Q: What does MACE-MPA-0 (machine-learned potential) give for YScTi$_2$V$_2$Ir$_4$ in C222 (remark: doubtful: it relaxed to a cell whose proportions differ from the given one's by over 8%)?
A: The conventional cell volume (Z = 2) is 366.0 Å³ and the volume per atom is 18.30 Å³.

Q: What does r²SCAN+rVV10 give for C$_{10}$H$_{18}$CuN$_2$O$_8$ in P2$_1$/c?
A: The unit cell volume (Z = 2) is 680.9 Å³.

Task: estimate the LDA result for Zr$_5$Sn$_3$ in P6$_3$/mcm.
Answer: volume of the conventional unit cell 345.0 Å³ and number of formula units Z 2

Task: estimate the r²SCAN result for LaIr$_2$Zn$_2$B in P4/mmm.
Answer: conventional cell volume 98.59 Å³ and number of formula units Z 1

Task: estimate the MACE-MPA-0 (machine-learned potential) result for HfNbZrTiO$_8$ in I-4.
Answer: volume of the conventional unit cell 268.5 Å³ and number of atoms in the cell 24

Q: What does r²SCAN+rVV10 give for CsY(TeO3)2 in P-3?
A: The volume of the conventional unit cell (10 atoms) is 241.5 Å³.

Q: What does PET-OMAD-S (machine-learned potential) give for ordered Al$_{0.125}$In$_{0.375}$Ga$_{0.5}$P$_{0.75}$Sb$_{0.25}$ in Pm?
A: The unit cell volume is 385.3 Å³, the number of atoms in the cell is 16 and the volume per atom is 24.08 Å³.

Q: What does r²SCAN+rVV10 give for PdNiGe$_2$ in Pmc2$_1$?
A: The unit-cell volume is 116.3 Å³ and the number of atoms in the cell is 8.

Task: estimate the r²SCAN result for Th$_2$CN in I4$_1$/amd.
Answer: unit-cell volume (16 atoms) 294.4 Å³ and volume per atom 18.40 Å³

Task: estimate the r²SCAN+rVV10 result for GaGeAs in Imm2.
Answer: volume of the conventional unit cell (12 atoms) 271.8 Å³

Task: estimate the r²SCAN+D3(BJ) result for In$_4$Ga$_2$AsP$_3$Sb$_2$ in P1.
Answer: cell volume (12 atoms) 319.3 Å³

Q: What does LDA give for RbLaO$_2$ in R-3m?
A: The unit-cell volume (hexagonal axes) is 224.3 Å³, the number of formula units Z is 3 and the volume per atom is 18.69 Å³.

Task: estimate the r²SCAN-L result for Ta$_5$NbRh$_2$ in P-4m2.
Answer: volume of the unit cell 137.3 Å³ and number of formula units Z 1

Task: estimate the GGA-PBEsol result for Mg$_2$CdSe$_2$Te in Cmc2$_1$.
Answer: volume of the unit cell 692.1 Å³, number of atoms in the cell 24 and volume per atom 28.84 Å³

Q: What does HSE give for AlB$_3$P$_4$ in R3m?
A: The unit cell volume (hexagonal axes) is 325.8 Å³ and the number of formula units Z is 3.

Task: estimate the HSE result for MgScAlO$_4$ in R3m.
Answer: cell volume V (hexagonal axes) 225.1 Å³ and number of atoms in the cell 21

Q: What does PET-OMAD-S (machine-learned potential) give for MgCdGe$_2$O$_6$ in Pmn2$_1$?
A: The cell volume is 196.9 Å³ and the number of formula units Z is 2.

Task: estimate the HSE result for In$_5$N$_4$Sb in R3m.
Answer: cell volume V (hexagonal axes) 554.9 Å³ and number of formula units Z 3

Q: What does r²SCAN give for Co$_2$NiZn in Pmma?
A: The conventional cell volume is 90.32 Å³ and the number of atoms in the cell is 8.

Q: What does MACE-MPA-0 (machine-learned potential) give for Rb2KScH6 in Fm-3m?
A: The unit cell volume (40 atoms) is 778.4 Å³.

Task: estimate the LAK result for Zr$_4$GeC$_2$P in P-6m2.
Answer: conventional cell volume 133.1 Å³, number of atoms in the cell 8 and volume per atom 16.63 Å³

Task: estimate the r²SCAN result for MgSe in Cm.
Answer: conventional cell volume 314.2 Å³ and number of atoms in the cell 12

Q: What does r²SCAN give for BaNiIn$_2$ in Cmcm?
A: The unit cell volume is 429.4 Å³ and the number of atoms in the cell is 16.

Q: What does r²SCAN give for AlIn$_3$PAsSb$_2$ in Amm2?
A: The volume of the unit cell is 471.4 Å³, the number of formula units Z is 2 and the volume per atom is 29.46 Å³.